Calculated properties

[DFT (r2SCAN)] WPbBa₂O₆ (C2/m): conventional cell volume (20 atoms) = 323.9 Å³
[PBE+rVV10L] C (carbon) (R3̄m): conventional cell volume (hexagonal axes, 12 atoms) = 112.6 Å³, volume per atom = 9.382 Å³
[DFT (PBEsol)] InAuSeTe (R3m): unit cell volume (hexagonal axes, 12 atoms) = 354.9 Å³
[DFT (LDA)] LiNi₃ (Pmm2): cell volume V (Z = 1) = 40.02 Å³, volume per atom = 10.01 Å³
[PET-MAD-S 1.6 (machine-learned potential)] Hg₄CdS₃Te₂ (R3m): unit cell volume (hexagonal axes) = 888.0 Å³, number of formula units Z = 3
[DFT (r2SCAN)] GaAlP₂ (P4̄m2): volume of the unit cell = 81.50 Å³, number of formula units Z = 1
[PET-OMAD-S (machine-learned potential)] BaCaPd4As4 (I4/mmm): unit cell volume = 394.9 Å³, number of formula units Z = 2
[DFT (r2SCAN)] Ti₂NdNaO₆ (Pmn2₁): conventional cell volume (20 atoms) = 227.2 Å³
[DFT (PBEsol)] CuAl2-type FeZr₂: cell volume = 215.4 Å³, number of atoms in the cell = 12, volume per atom = 17.95 Å³
[DFT (PBEsol)] MnP-type PdGe (Pnma): unit-cell volume = 126.5 Å³, number of formula units Z = 4
[DFT (PBEsol)] Pd₃Co₅Fe₂ (P3m1): unit cell volume = 120.0 Å³, number of formula units Z = 1
[hybrid DFT (HSE06)] GaV₄Ge (P4/mmm): conventional cell volume = 80.54 Å³, number of formula units Z = 1, volume per atom = 13.42 Å³
[PET-OMat-S (machine-learned potential)] Cd2Bi (P6/mmm): unit cell volume (Z = 1) = 80.63 Å³
[hybrid DFT (HSE06)] SnRuCoMn (Pmmm) (remark: doubtful): conventional cell volume (4 atoms) = 60.18 Å³
[DFT (PBE)] GaCsS₂-mC16 (C2/c): cell volume = 530.2 Å³, number of formula units Z = 4
[DFT (r2SCAN)] CoFeB₂ (Pmmn): volume of the conventional unit cell (8 atoms) = 63.04 Å³
[DFT (r2SCAN)] Au₃Ni (C2/m): unit cell volume = 127.3 Å³, number of formula units Z = 2, volume per atom = 15.92 Å³
[SCAN] MgCa₂Te₃ (P3̄m1): unit cell volume (6 atoms) = 181.8 Å³, volume per atom = 30.31 Å³
[SevenNet-0 (machine-learned potential)] GaScN₂ (P4̄m2): cell volume (4 atoms) = 52.86 Å³
[DFT (r2SCAN)] MoTi₃N₄ (I4/mmm): unit cell volume (Z = 2) = 153.9 Å³
[DFT (PBEsol)] HgLi₇ (Pm3̄): volume of the conventional unit cell (8 atoms) = 146.1 Å³, volume per atom = 18.26 Å³
[MACE-MPA-0 (machine-learned potential)] Zn4Te3Se (P-43m): unit cell volume (8 atoms) = 226.0 Å³
[DFT (PBEsol)] K₂PoI₆ (I4/m): unit-cell volume = 751.7 Å³, number of formula units Z = 2
[DFT (r2SCAN)] Sn₂InYb₂ (P4bm): unit-cell volume = 274.0 Å³, number of formula units Z = 2